DFT results

Na₂Mn₂PdO₆ (C2/m) / r2SCAN+U / ΔEf -1.7 eV atom⁻¹
BaCa₆Mg (R3̄m) / r²SCAN / imaginary part of the interband dielectric function at 0.5 eV 93 / imaginary part of the interband dielectric function at 0.75 eV 48 / imaginary part of the interband dielectric function at 1 eV 26 / imaginary part of the interband dielectric function at 1.25 eV 16 / imaginary part of the interband dielectric function at 1.5 eV 10 / imaginary part of the interband dielectric function at 2 eV 5.2